Calculated properties

1. alpha-zinc thioaluminate, point defect Si(Al): HSE06 (+/0) level relative to the valence band maximum 2.65 eV, donor ionization energy (+/0) 0.78 eV, acceptor ionization energy (0/-) 2.88 eV, (0/-) level's depth below the conduction band minimum 0.55 eV
2. AgScS2 (P-3m1), N on S's site: r2SCAN with HSE06 band edges acceptor ionization energy (0/-) 0.01 eV, (0/-) level's depth below the conduction band minimum 1.92 eV
3. magnesium orthoborate (Pnnm), substitutional samarium on the magnesium site, Wyckoff 4f, x = 0, y = 0.5, z = 0.19: r2SCAN with HSE06 band edges (remark: further charges may be stable; 4f levels left out) (+/-) level relative to the valence band maximum 5.52 eV, (+/-) level's depth below the conduction band minimum 1.75 eV
4. cubic perovskite barium zirconate, point defect Al(Zr): r2SCAN with HSE06 band edges acceptor ionization energy (0/-) 0.91 eV, (0/-) level's depth below the conduction band minimum 3.78 eV